Computed values

[r²SCAN+rVV10] Ra3Ge2Si2Se (Ima2): total spin moment per formula unit = 0.00 μB
[r²SCAN+rVV10] HgAu2O(CO3) (P1): net moment = 0.00 μB per formula unit
[PBEsol] TaTi2 (Fd-3m, #227) (remark: another spin order may be lower): total magnetic moment per formula unit = 1.47 μB
[r2SCAN] Cs2AlH3 (Cmcm): net moment = 0.00 μB per formula unit
[r2SCAN] Y2HfSi (Pbcm, #57) (remark: the magnetic order is undecided): magnetic moment per formula unit = 0.00 μB
[r2SCAN] BaSrYWO6 (P-1): total spin moment = 1.0 μB/formula unit
[r²SCAN+rVV10] Au6AlP3 (P-4m2, #115): net moment = 0.00 μB/formula unit
[vdW-DF-cx] Co5Ir (C2/m): magnetic moment = 7.71 μB/formula unit
[SCAN0] FrMnBi (P4/nmm): magnetic moment = 0.00 μB/formula unit
[r²SCAN+rVV10] Th(SO4)2 (I-4m2, #119): net moment = 0.00 μB per formula unit
[r²SCAN+U] rock-salt cobalt monoxide (Fm-3m, #225) (remark: in its own antiferromagnetic order): total magnetic moment per formula unit = 0.00 μB
[r2SCAN] Ru2AuAl3 (P-3m1, #164): net moment per formula unit = 0.00 μB